When SrCa5Ga6 in No. 65 is calculated with r²SCAN, the energy above the convex hull is 72 meV atom⁻¹, the cohesive energy Ec is 2.90 eV atom⁻¹, the density of states at the Fermi level is 0.42 per eV per atom, the unenhanced Sommerfeld coefficient γ is 11.8 mJ/(mol K²) and the calculated density is 3.90 g cm⁻³. When amorphous Al80Si20 oxide is calculated with r2SCAN+rVV10 (remark: a learned potential made the glass), the phonon entropy Sph (T = 300 K) is 1.58 k_B per atom and the energy of zero-point motion is 94.4 meV atom⁻¹.